Computed values

## CaC2O4N4H6 (space group P21/c)
r²SCAN+rVV10 shifted to the HSE06 gap results
onset of direct absorption at 1 per μm: 6.87 eV
calculated onset above band gap: 0.46 eV
onset of direct absorption at 10 per μm: 7.28 eV
direct absorption at 589 nm: 0.00 per μm
efficiency of an ideal solar cell 0.5 μm thick by direct absorption: 0.0 %

## CsPaUO6 (space group Imma)
r²SCAN shifted to the HSE06 gap results
onset of direct absorption at 1 per μm: 4.38 eV
calculated onset above band gap: 0.52 eV
onset of direct absorption at 10 per μm: 4.59 eV
direct absorption at 589 nm: 0.00 per μm
efficiency of an ideal solar cell 0.5 μm thick by direct absorption: 0.0 %